* Be2Zn3Se2Te3 (R3m): PBEsol unit cell volume (hexagonal axes) 703.9 Å³, number of atoms in the cell 30
* HfNbCAl (P63mc): r2SCAN unit cell volume (8 atoms) 123.5 Å³
* AuLiPd6Pt4 (I4/mmm, tetragonal): HSE12s unit cell volume (24 atoms) 358.5 Å³
* InPd2Y (P6_3/mmc, hexagonal): r2SCAN unit cell volume (Z = 2) 161.5 Å³
* O3ScTi (R-3c, rhombohedral): r2SCAN unit cell volume (hexagonal axes, Z = 6) 323.4 Å³, volume per atom 10.78 Å³
* AgIn2NiBi2 (F222): mBEEF unit cell volume 534.6 Å³, number of formula units Z 4, volume per atom 22.28 Å³
* Ge3Si4Sn (P3m1, trigonal): PET-MAD-S 1.6 (machine-learned potential) unit cell volume (8 atoms) 181.9 Å³
* Ti2Mo2C3N (R-3m): r2SCAN unit cell volume (hexagonal axes, 24 atoms) 241.7 Å³
* BPdTi (Cmcm, orthorhombic): r2SCAN unit cell volume (12 atoms) 142.8 Å³
* CoPtSi2 (Pmn2_1, orthorhombic): WC unit cell volume (8 atoms) 106.6 Å³
* BaO7Te2 (C2/c, monoclinic): r2SCAN unit cell volume (40 atoms) 531.6 Å³
* Cd2MgSeTe2 (Cm): r2SCAN unit cell volume (Z = 2) 388.5 Å³